Crystal & Symmetry & Functional & Remark & Result \\
\hline
KCrCl3 & P212121 & r2SCAN+U & - & magnetic moment 4.0 μB/formula unit \\
BaNi$_3$O$_6$ & Cmcm, no. 63 & r2SCAN+U & - & net magnetisation per formula unit 0.00 μ_B \\
La$_4$GeCBi & Cmcm, no. 63 & r2SCAN meta-GGA & - & total spin moment per formula unit 0.37 μB \\
KLaRu2O6 & P4/mmm & DFT (PBE) & doubtful; another spin order may be lower & magnetic moment per formula unit 0.84 μB \\
SnP$_2$Se$_6$ & R3, no. 146 & r2SCAN+rVV10 & - & net moment 0.00 μB/formula unit \\
Ba$_3$GaSe$_5$ & C2/m, no. 12 & r2SCAN+rVV10 & - & total spin moment 0.00 μB per formula unit \\
Sr2RuSnO6 & #12 & RPBE & another spin order may be lower & magnetic moment 2.00 μB per formula unit \\
FeCoNi$_2$Pt$_4$ & I4/mmm, no. 139 & rVV10 & another spin order may be lower & total magnetic moment 7.92 μB per formula unit \\
MgZr$_2$Br$_6$ & P$\bar{3}$m1, no. 164 & r2SCAN+rVV10 & - & total spin moment per formula unit 0.00 μB \\
GdPuMn$_2$As$_2$O$_2$ & P4mm, no. 99 & r2SCAN meta-GGA & - & total magnetic moment 2.0 μB/formula unit \\
Ca4YAsS4 & Immm & r2SCAN+rVV10 & - & total spin moment 0.00 μB/formula unit \\
calcite-type CoCO$_3$ & - & r2SCAN+D3 & D3 may have made this false; in its own antiferromagnetic order & magnetic moment 0.00 μB per formula unit \\
Zr$_3$NbC$_4$ & R$\bar{3}$m, no. 166 & r2SCAN+rVV10 & - & net magnetic moment 0.00 μB/formula unit \\
Cu$_2$FeGaS$_4$ & I$\bar{4}$2m, no. 121 & HSEsol & - & magnetic moment 0.00 μB/formula unit \\
CsAs$_3$O$_6$ & P$\bar{1}$, no. 2 & HSE06 hybrid DFT & - & net magnetisation per formula unit 0.00 μ_B \\
Li$_3$VO$_3$ & R3m, no. 160 & r2SCAN meta-GGA & - & total spin moment 0.00 μB per formula unit \\
LiZn2InO4 & I4/mmm & r2SCAN meta-GGA & - & net magnetisation per formula unit 0.00 μ_B \\
Cs4CrGeBr12 & R-3m & r2SCAN+rVV10 & another spin order may be lower & magnetic moment per formula unit 2.64 μB \\
Fe$_3$Ir$_3$Co$_8$ & Cmmm, no. 65 & r2SCAN meta-GGA & another spin order may be lower & total spin moment 25.85 μB per formula unit \\
Au$_2$SbI & P3, no. 143 & r2SCAN+rVV10 & - & magnetic moment per formula unit 0.00 μB \\
BaFeO$_2$ & Fmm2, no. 42 & r2SCAN+U & - & total magnetic moment per formula unit 0.00 μB \\
Cu$_8$Ga & I4/mmm, no. 139 & r2SCAN meta-GGA & - & magnetic moment 0.00 μB/formula unit \\
ScNbCo2Sb2 & I-42d & DFT (PBE) & - & magnetic moment per formula unit 0.00 μB \\
VSnS3Se & P3m1 & DFT (PBE) & another spin order may be lower & magnetic moment 1.09 μB per formula unit \\